{"compound": "K2SnO2", "space_group": "No. 19", "method": "DFT (r2SCAN)", "electron effective mass [mₑ]": 1.80}
{"compound": "Ba4Bi2P", "space_group": "No. 12", "method": "r2SCAN+rVV10", "P 3p electron count per atom (filled states)": 4.9, "band center ε_3p − E_VBM of occupied P states [eV]": -1.64}
{"compound": "BaIr2In9", "space_group": "No. 191", "method": "PBEsol with spin–orbit coupling", "ρ(300 K) [uOhm cm]": 41.0}
{"compound": "CuScTe2", "space_group": "No. 12", "system": "300 K", "method": "r2SCAN+rVV10", "phonon frequency at which cumulative κ_lat reaches 50% of the total [1/cm]": 37, "phonon frequency at which cumulative κ_lat reaches 90% of the total [1/cm]": 105}